Within DFT-r2SCAN, Ba3Ag2Sn2 (C2/m, no. 12) is found to have an average interband dielectric loss factor ε″ over the 800–2500 nm band of 15.

Within DFT-r2SCAN, Zr2Co3Ga (P63/mmc, no. 194) is found to have an average interband dielectric loss factor ε″ over the 800–2500 nm band of 52.